Within r2SCAN+rVV10, C₄H₁₀Cl₄O₂W (space group Cc) is found to have an energy of formation of -0.53 eV per atom.

Br on Se's site in BiCoSe (space group P213) was studied in r2SCAN with HSE06 band edges, where its transition level above valence band (+1/0) equals 0.79 eV and its transition level below conduction band (+1/0) equals 0.03 eV.

Yb(OH)2Cl (space group P21/m) was studied in r2SCAN+rVV10, where its exfoliation energy equals 50.0 meV/Å², its exfoliation energy equals 90 meV/atom, its layer ionisation energy equals 7.54 eV and its layer electron affinity equals 6.84 eV.

HfInNaF₆ (space group P3̄1c) was studied in r²SCAN, where its electron density of states mass equals 0.77 m_e, its effective density of conduction states at 300 K equals 1.7e+19 per cm³, its distance to the next conduction band equals 0.93 eV, its hole mass equals 3.3 m_e, its hole density of states mass equals 4.1 m_e and its effective density of valence states at 300 K equals 2.1e+20 per cm³.

RhCdCsF₆ (space group Imma) was studied in r²SCAN, where its mean Bader charge (Cs) equals 0.95 e, its mean Bader charge (Cd) equals 1.52 e, its mean Bader charge (Rh) equals 1.69 e and its mean Bader charge (F) equals -0.69 e.

Na2O2·8H2O (space group C2/c) was studied in r2SCAN+rVV10, where its elastic constant (C11) equals 56.0 GPa, its elastic constant (C12) equals 26.7 GPa, its elastic constant (C13) equals 22.3 GPa, its elastic constant (C22) equals 59.5 GPa, its elastic constant (C23) equals 20.5 GPa and its elastic constant (C33) equals 37.8 GPa.

Within r²SCAN, RuMn (space group Pm3̄m) is found to have a magnon bandwidth of 228 meV.

MnMgY₂O₆ (space group P2₁/c) was studied in r2SCAN+U, where its field gradient Vzz (Mn) equals 1.20 ×10²¹ V/m², its field gradient's asymmetry (Mn) equals 0.34, its quadrupole coupling size (Mn) equals 9.55 MHz and its highest NQR line (Mn) equals 2.80 MHz.

CdCa₃O (space group Pm3̄m) was studied in GGA-PBEsol, where its energy of formation equals -1.34 eV per atom.

Ni₂TcNb₅B₆ (space group Cm) was studied in phonons alone in r2SCAN, at 300 K, where its mean free path of electrons at 300 K in r2SCAN, with any correction for spin-orbit coupling equals 4.0 nm and its phonon-limited resistivity at 300 K equals 56.09 μΩ cm.

La3YAu4 (space group P4/mmm) was studied in r²SCAN, where its volume equals 25.8 Å³ per atom.

SrCCl (space group C2/m) was studied in r²SCAN, where its computed least direct gap equals 4.45 eV.

Within r²SCAN, CaGe (space group Cmcm) is found to have a unscreened plasma energy of free electrons of 2.95 eV, a least unscreened plasma energy over polarisations of 2.07 eV, a lowest plasmon of 13.17 eV, a sunlight absorbed by an opaque piece of 62 %, a daylight through a 10 nm film of 30 % and a width of hyperbolic range of 0.01 eV.

Within r²SCAN, Ta2Fe (space group I4/mmm) is found to have a mean Bader basin volume (Ta) of 16.5 Å³ and a mean Bader basin volume (Fe) of 14.4 Å³.

Within r2SCAN+rVV10, BaSrRhGa (space group R3m) is found to have an elastic constant (C11) of 53.5 GPa, an elastic constant (C12) of 35.7 GPa, an elastic constant (C13) of 10.2 GPa, an elastic constant (C33) of 29.5 GPa, an elastic constant (C44) of 3.4 GPa and an elastic constant (C14) of 1.1 GPa.

Fe₇Ta₄Si₆ (space group Im3̄m) was studied in r²SCAN, where its field gradient Vzz (Ta) equals 44.0 ×10²¹ V/m², its field gradient's asymmetry (Ta) equals 0.01, its quadrupole coupling size (Ta) equals 3371 MHz, its highest NQR line (Ta) equals 722 MHz, its field gradient Vzz (Si) equals 1.71 ×10²¹ V/m² and its field gradient's asymmetry (Si) equals 0.00.

Within r2SCAN+rVV10, C18H14Cl4CuN4O10 (space group P-1) is found to have an effective density of valence states at 300 K of 4e+20 per cm³, a distance to the next valence band of its spin of 0.01 eV and a distance to the valence top of the other spin of 0.03 eV.

Within r2SCAN+rVV10, CuSiSO₂ (space group Pmc2₁) (at 4 GPa) is found to have a lowest optical phonon at the zone centre (negative if imaginary) of 75.71 cm⁻¹.

Within r²SCAN, Zn₁₁IrY (space group C2/m) is found to have a computed band gap with spin-orbit coupling of 0.00 eV.

Tl₂NaKCl₈ (space group I4̄) was studied in r2SCAN+rVV10, where its energy above hull equals 12 meV/atom, its cohesive energy equals 2.81 eV/atom, its density equals 3.78 g/cm³ and its formation energy with spin-orbit coupling equals -1.362 eV/atom.

Within evGW@r2SCAN, Cs2NiTeO6 (space group P-3m1) (at 16 GPa) is found to have a computed band gap of 4.86 eV.

NaKC₂N₂ (space group C2/c) was studied in MS2 (remark: doubtful: it includes the strain energy of another functional's geometry), where its energy of formation equals -0.27 eV per atom.

SnSr₂Sb₂ (space group P4/mbm) was studied in r2SCAN+rVV10, where its reflectance (450 nm) equals 39 %, its reflectance (550 nm) equals 44 %, its reflectance (633 nm) equals 41 % and its reflectance (650 nm) equals 42 %.

Within DD-RSH-CAM with spin-orbit coupling, RuTiTe (space group F4̄3m) is found to have a computed band gap of 1.48 eV.